Computed values

ZrI2 (space group No. 12) was studied in r²SCAN+D3, where its cell volume (Z = 6) equals 570.2 Å³.
Ti3MoSi2C6 (space group No. 5) was studied in PET-OMAD-S (machine-learned potential), where its cell volume (24 atoms) equals 288.3 Å³.
Within PBEsol, VMoO5 (space group No. 85) is found to have a cell volume (Z = 2) of 192.4 Å³ and a volume per atom of 13.74 Å³.
Ca3BiClBr2 (space group No. 123) was studied in SevenNet-0+D3(BJ) (machine-learned potential), where its cell volume equals 223.9 Å³ and its number of formula units Z equals 1.